Computed values

DFT (r2SCAN) predicts that IrGdH3 in Cmcm has a shortest Ir–H distance of 1.66 Å and a shortest Gd–H distance of 2.37 Å.
DFT (r2SCAN) gives Co8ZrSc3 in R3m a Co–Co nearest-neighbor distance of 2.43 Å, a shortest Sc–Co distance of 2.84 Å and a shortest Zr–Co distance of 2.85 Å.
r2SCAN+rVV10 predicts that AuRbSe2S in C2/c has a shortest Se–S distance of 2.27 Å, a shortest Au–Se distance of 2.42 Å and a shortest Rb–Se distance of 3.39 Å.
r2SCAN+U gives PuCoF5 in C2/c a shortest Co–F distance of 1.98 Å and a shortest Pu–F distance of 2.24 Å.
DFT (r2SCAN) gives Cu5Pt4Ni4 in I4/m a Ni–Ni nearest-neighbor distance of 2.45 Å, a shortest Ni–Pt distance of 2.56 Å, a shortest Ni–Cu distance of 2.57 Å and a shortest Pt–Cu distance of 2.57 Å.
DFT (r2SCAN) gives GaPtPd2 in P4/mmm a Pd–Pd nearest-neighbor distance of 2.74 Å and a shortest Pt–Ga distance of 2.74 Å.
r2SCAN+U predicts that PbNi(SeO3)2 in Cmc21 has a shortest Se–O distance of 1.70 Å, a shortest Ni–O distance of 2.04 Å and a shortest Pb–O distance of 2.55 Å.
DFT (r2SCAN) gives Sn4AuPt3Ca2 in P-4m2 a shortest Pt–Sn distance of 2.60 Å, a shortest Au–Sn distance of 2.70 Å and a shortest Ca–Sn distance of 3.47 Å.
DFT (r2SCAN) predicts that WZrSi in Pnma has a shortest W–Si distance of 2.53 Å and a shortest Zr–Si distance of 2.74 Å.
DFT (r2SCAN) gives orthorhombic cobalt diselenide a shortest Co–Se distance of 2.42 Å.
r2SCAN+rVV10 gives Ba3O2Br in P21/m a shortest Ba–O distance of 2.46 Å and a shortest Ba–Br distance of 3.39 Å.
DFT (r2SCAN) predicts that ScRh2P2 in I4/mmm has a P–P nearest-neighbor distance of 2.13 Å, a shortest Rh–P distance of 2.36 Å and a shortest Sc–P distance of 2.96 Å.
DFT (r2SCAN) gives AgCu2Zr in Fm-3m a shortest Cu–Ag distance of 2.72 Å and a shortest Zr–Cu distance of 2.72 Å.
DFT (r2SCAN) gives Zn2Nb3Ti2 in C2/m a Zn–Zn nearest-neighbor distance of 2.62 Å, a shortest Nb–Zn distance of 2.71 Å, a Nb–Nb nearest-neighbor distance of 2.76 Å and a shortest Ti–Zn distance of 2.76 Å.
r2SCAN+rVV10 gives TiBeCs2Te4 in Fddd a shortest Be–Te distance of 2.50 Å, a shortest Ti–Te distance of 2.59 Å and a shortest Cs–Te distance of 3.82 Å.
r2SCAN+U predicts that Ba3Mn2RuO9 in R3m has a shortest Mn–O distance of 1.89 Å, a shortest Ru–O distance of 1.99 Å and a shortest Ba–O distance of 2.86 Å.
r2SCAN+U predicts that CrPbLiCl6 in P-31c has a shortest Cr–Cl distance of 2.37 Å, a shortest Li–Cl distance of 2.53 Å and a shortest Pb–Cl distance of 2.90 Å.
DFT (r2SCAN) gives Mn5SiC in Cmcm a shortest Mn–C distance of 2.00 Å and a shortest Mn–Si distance of 2.33 Å.
DFT (r2SCAN) predicts that PtHf2P2 in P63/mmc has a shortest Pt–P distance of 2.25 Å and a shortest Hf–P distance of 2.62 Å.
DFT (r2SCAN) predicts that PdMg3La in P21/m has a shortest Mg–Pd distance of 2.78 Å and a shortest La–Pd distance of 2.97 Å.
DFT (r2SCAN) gives Sc3Ca2Ge4 in Pnma a Ge–Ge nearest-neighbor distance of 2.61 Å, a shortest Sc–Ge distance of 2.76 Å and a shortest Ca–Ge distance of 3.00 Å.
r2SCAN+rVV10 predicts that AlY4At5 in C2/m has a shortest Y–Al distance of 2.78 Å and a shortest Y–At distance of 3.19 Å.
DFT (r2SCAN) gives Sc3Pd2Ga in P4/mmm a shortest Sc–Pd distance of 2.83 Å and a shortest Sc–Ga distance of 2.90 Å.
r2SCAN+rVV10 gives strontium arsenide (Sr3As2) in P-3m1 a shortest Sr–As distance of 3.08 Å.
DFT (r2SCAN) gives IrRh4La2B4 in Fmmm a shortest Rh–B distance of 2.13 Å, a shortest Ir–B distance of 2.19 Å and a shortest La–B distance of 3.05 Å.
r2SCAN+rVV10 gives BeHI in Cmc21 a shortest Be–H distance of 1.42 Å and a shortest Be–I distance of 2.41 Å.
r2SCAN+rVV10 predicts that HgMg3Te4 in P-43m has a shortest Mg–Te distance of 2.78 Å and a shortest Hg–Te distance of 2.84 Å.
DFT (r2SCAN) predicts that Li2RbF3 in I4/mmm has a shortest Li–F distance of 1.88 Å and a shortest Rb–F distance of 2.73 Å.
DFT (r2SCAN) gives Ca2Zn4Ga3Ge in P-4m2 a shortest Zn–Ga distance of 2.45 Å, a shortest Zn–Ge distance of 2.59 Å and a shortest Ca–Ga distance of 3.18 Å.
r2SCAN+rVV10 gives PCl7 in P-421m a shortest P–Cl distance of 1.96 Å and a Cl–Cl nearest-neighbor distance of 2.30 Å.
r2SCAN+U predicts that Ca2CrNbO6 in P21/c has a shortest Cr–O distance of 1.98 Å, a shortest Nb–O distance of 1.98 Å and a shortest Ca–O distance of 2.34 Å.
r2SCAN+rVV10 gives PuTlH2Cl8 in P-1 a shortest H–Cl distance of 1.30 Å, a shortest Pu–Cl distance of 2.48 Å and a shortest Tl–Cl distance of 3.17 Å.